Simulation summary

PBEsol+DMFT run on Pd5HgSe (P4/mmm) finished: γ = 6.230 mJ/(mol K²)
r2SCAN run on AcScRuO6 (P312) finished: convex hull distance ΔE_hull = 55 meV per atom, atomization energy per atom = 5.96 eV per atom, density of states at the Fermi energy = 0.50 per eV per atom, unrenormalized Sommerfeld coefficient γ0 = 10.62 mJ/(mol K²), ρ = 6.03 g cm⁻³, formation energy E_f calculated with spin–orbit coupling (SOC) = -2.525 eV per atom
PBEsol+DMFT run on CaVS3 (Cmc21) finished: γ = 19.900 mJ/(mol K²)
a learned potential, quasi-harmonic to first order, at constant pressure, on a structure that the potential relaxed and DFT didn't run on Rb8OF6 (Fm-3m) finished: molar heat capacity Cp at 300 K using a machine-learning force field = 372 J/(mol K)
r2SCAN run on Cr4Mn2Ga3C3 (C2/c) finished: convex hull distance ΔE_hull = 0.0 meV per atom, atomization energy per atom = 4.44 eV per atom, density of states at the Fermi energy = 0.31 per eV per atom, unrenormalized Sommerfeld coefficient γ0 = 8.8 mJ/(mol K²), ρ = 6.76 g cm⁻³
r2SCAN run on GdNi3 (R-3m) finished: convex hull distance ΔE_hull = 0.0 meV per atom, atomization energy per atom = 4.82 eV per atom, density of states at the Fermi energy = 0.73 per eV per atom, unrenormalized Sommerfeld coefficient γ0 = 6.84 mJ/(mol K²), ρ = 9.70 g cm⁻³
r2SCAN run on Y2Fe6Ge3 (P-62m) finished: convex hull distance ΔE_hull = 111 meV per atom, atomization energy per atom = 4.64 eV per atom, density of states at the Fermi energy = 0.55 per eV per atom, unrenormalized Sommerfeld coefficient γ0 = 14.2 mJ/(mol K²), ρ = 6.82 g cm⁻³
PBEsol+DMFT run on Rb3NiH6 (Fm-3m) finished: γ = 8.70 mJ/(mol K²)
r2SCAN run on NaPb2IrO6 (R3) finished: convex hull distance ΔE_hull = 38 meV per atom, atomization energy per atom = 4.25 eV per atom, density of states at the Fermi energy = 0.23 per eV per atom, unrenormalized Sommerfeld coefficient γ0 = 5.4 mJ/(mol K²), ρ = 8.76 g cm⁻³, formation energy E_f calculated with spin–orbit coupling (SOC) = -1.113 eV per atom
r2SCAN+rVV10 run on Ba2La3S6 (C2/m) finished: convex hull distance ΔE_hull = 73 meV per atom, atomization energy per atom = 5.66 eV per atom, density of states at the Fermi energy = 0.31 per eV per atom, unrenormalized Sommerfeld coefficient γ0 = 7.9 mJ/(mol K²), ρ = 4.33 g cm⁻³
r2SCAN run on Cu2ScAlO4 (P-3m1) finished: Cv(50 K) = 27.2 J/(mol K), Cv(100 K) = 60.0 J/(mol K), Cv(200 K) = 117.6 J/(mol K), Cv(298 K) = 150.4 J/(mol K), Cv(600 K) = 184.0 J/(mol K), Cv(1000 K) = 193.6 J/(mol K)
r2SCAN, harmonic run on Zr2InN (P63/mmc), element: In finished: upper-to-lower edge frequency ratio of the lowest phonon band gap (r2SCAN, 1 if no gap) = 1.03, ZPVE (r²SCAN) = 44.0 meV per atom, vib. entropy (298 K, r2SCAN) = 112.0 J/(mol K), indium phonon band centre ωav (r2SCAN) = 109 1/cm, indium mean force constant ⟨F⟩ calculated with r2SCAN = 90 N/m, RMS displacement of In along one axis at 0 K (r2SCAN) = 0.0387 Å
r2SCAN, harmonic run on tau-MnAl (P4/mmm) finished: upper-to-lower edge frequency ratio of the lowest phonon band gap (r2SCAN, 1 if no gap) = 1, ZPVE (r²SCAN) = 44.8 meV per atom, vib. entropy (298 K, r2SCAN) = 47.8 J/(mol K)
r2SCAN run on Cu2ZrSn (P63/mmc) finished: convex hull distance ΔE_hull = 15 meV per atom, atomization energy per atom = 4.49 eV per atom, density of states at the Fermi energy = 0.17 per eV per atom, unrenormalized Sommerfeld coefficient γ0 = 1.60 mJ/(mol K²), ρ = 8.31 g cm⁻³, formation energy E_f calculated with spin–orbit coupling (SOC) = -0.309 eV per atom
r2SCAN run on Fe4Pd5Au (P4/mmm) finished: convex hull distance ΔE_hull = 15 meV per atom, atomization energy per atom = 4.38 eV per atom, density of states at the Fermi energy = 0.65 per eV per atom, unrenormalized Sommerfeld coefficient γ0 = 15.2 mJ/(mol K²), ρ = 11.11 g cm⁻³, formation energy E_f calculated with spin–orbit coupling (SOC) = -0.124 eV per atom
PBEsol+DMFT run on VFeCoGe (F-43m) finished: γ = 47.56 mJ/(mol K²)